First-principles data

Q: What does r2SCAN+U+rVV10 give for NiTeF2 [R-3m]?
A: The plasma frequency is 6.43 eV, the rms Fermi velocity is 10.7 ×10⁵ m/s, the resistivity times mean free path is 15.9 ×10⁻¹⁶ Ω m², the highest plasma frequency is 7.88 eV, the resistivity times mean free path along best axis is 10.6 ×10⁻¹⁶ Ω m² and the spin polarisation of current is 0.0 %.